- Mg2Zr [C2/m]: r2SCAN heat of formation 0.01 eV/atom
- Sr2MgWO6 [C2/m]: r2SCAN heat of formation -3.02 eV/atom